First-principles data

r2SCAN predicts that rhombohedral Ni₄CuZn₃ intermetallic (R-3m) has a states at the Fermi level per eV per atom of its element (Ni 3d) of 0.66, a states at the Fermi level per eV per atom of its element (Cu 3d) of 0.11 and a states at the Fermi level per eV per atom of its element (Zn 3d) of 0.009.

r2SCAN gives orthorhombic Nb₂(PO₄)₃ (Pbcn) a states at the Fermi level per eV per atom of its element (Nb 4d) of 1.05, a states at the Fermi level per eV per atom of its element (P 3p) of 0.045 and a states at the Fermi level per eV per atom of its element (O 2p) of 0.046.

r2SCAN gives tetragonal Pd₁₄ZnBi intermetallic (P4/mmm) a states at the Fermi level per eV per atom of its element (Pd 4d) of 1.08, a states at the Fermi level per eV per atom of its element (Zn 3d) of 0.005, a states at the Fermi level per eV per atom of its element (Bi 6s) of 0.10 and a states at the Fermi level per eV per atom of its element (Bi 6p) of 0.30.

r2SCAN gives monoclinic Sr₃Pd₄In₇ intermetallic (C2/m) a states at the Fermi level per eV per atom of its element (Sr 4d) of 0.35, a states at the Fermi level per eV per atom of its element (Pd 4d) of 0.18, a states at the Fermi level per eV per atom of its element (In 5s) of 0.045 and a states at the Fermi level per eV per atom of its element (In 5p) of 0.41.